YCoGa6 [P4/mmm]
functional: r2SCAN
bare Drude plasma energy: 5.01 eV
minimum unscreened plasma energy over polarizations: 4.45 eV
lowest plasmon frequency: 14.66 eV
solar energy absorption of an opaque layer: 39 %
T_vis of a 10 nm film: 17 %
width of the photon-energy range with hyperbolic dispersion: 0.00 eV

KNaS [Pnma, orthorhombic]
functional: r2SCAN+rVV10
net magnetization: 0.00 Bohr magnetons per atom

C6H8N2O2 [P21/c], at 2 GPa
functional: GAM
theoretical band gap: 2.17 eV

CuMgPtO4 [Imma]
functional: r2SCAN+U
average QTAIM charge of Cu: 1.20 e
average QTAIM charge of Mg: 1.75 e
average QTAIM charge of Pt: 1.58 e
average QTAIM charge of O: -1.13 e

YCuSnSeS2 [Cmcm, orthorhombic]
functional: r2SCAN + SOC
remark: The undoped crystal's own electrons and holes change the coefficient by 10 μV/K or more up to 10¹⁸ per cm³ at 900 K, and the second set's often at heavier doping and lower temperature too. Those values hang on the gap, and on giving electrons and holes the same relaxation time. r2SCAN usually makes a gap too narrow
σa/τ (undoped, 600 K): 0.00019 ×10¹⁸ per Ω m s
σa/τ (undoped, 900 K): 0.016 ×10¹⁸ per Ω m s
σb/τ (undoped, 600 K): 0.00015 ×10¹⁸ per Ω m s
σb/τ (undoped, 900 K): 0.012 ×10¹⁸ per Ω m s
undoped conductivity σ along lattice vector c divided by scattering time τ at 600 K: 5.4e-05 ×10¹⁸ per Ω m s
undoped conductivity σ along lattice vector c divided by scattering time τ at 900 K: 0.0041 ×10¹⁸ per Ω m s

Fe4CoSi [P4/mmm, tetragonal]
functional: r2SCAN
reflectance dip wavelength: 450 nm
minimum reflectance of the dip: 50 %

TlHgSbS3 [P2_1/m, monoclinic]
functional: r2SCAN+rVV10 shifted to the HSE06 gap
theoretical onset energy in excess of the band gap Eg: 0.43 eV
threshold energy for direct absorption of 10 per micrometer: 2.08 eV
α_direct at λ = 589 nm: 11 per μm
ideal solar cell efficiency for a 0.5 μm thick absorber with direct absorption only: 19.6 %

Cr2Pd9Sb [P4/mmm, tetragonal], neutral Sb-on-Pd antisite defect (Sb_Pd) (site 1 of 4), 24-atom cell, from the pure elements
functional: r2SCAN
E_form: 2.31 eV

NiCoCr4S8 [F-43m, cubic]
functional: r2SCAN+U and HSE06
frequency of the strongest IR mode: 324 1/cm
band strength A of the most intense IR absorption: 2189 km/mol
IR intensity summed over all modes: 3812 km/mol
highest polar longitudinal optical phonon frequency: 398 1/cm

amorphous Si51Y39Ti10 oxynitride with 37% N
functional: HSE06
remark: a learned potential made the glass
theoretical band gap including tail states: 3.619 eV

TiFeIr4Zn2 [P4/mmm, tetragonal]
functional: r2SCAN
elastic stiffness C11: 423 GPa
elastic stiffness C12: 127 GPa
elastic stiffness C13: 198 GPa
elastic stiffness C33: 352 GPa
elastic stiffness C44: 145 GPa
elastic stiffness C66: 77.4 GPa

Cu(OH)F [P2_1/c, monoclinic]
functional: r2SCAN+rVV10
ω_max: 3374 1/cm
highest zone-center longitudinal optical phonon frequency: 3374 1/cm
mean phonon frequency: 658 1/cm
Debye temperature θD from the average phonon frequency: 1262 K
widest gap in the phonon density of states: 2075 1/cm
phonon zero-point energy EZP: 122.3 meV per atom